We ran PET-MAD-S 1.6 (machine-learned potential) on GeSi4C5 in P3m1 and found that its volume of the conventional unit cell is 106.7 Å³, its number of formula units Z is 1 and its volume per atom is 10.67 Å³.

When La2CoIr3B4C2 in P-4m2 is calculated with PBEsol, the volume of the conventional unit cell (Z = 1) is 150.2 Å³.

When CaRhFeAsP in C2 is calculated with MS1, the volume of the conventional unit cell is 160.7 Å³, the number of formula units Z is 2 and the volume per atom is 16.07 Å³.

We ran r2SCAN on CsCa(CO3)F in P-62m and found that its volume of the conventional unit cell (Z = 3) is 339.4 Å³ and its volume per atom is 16.16 Å³.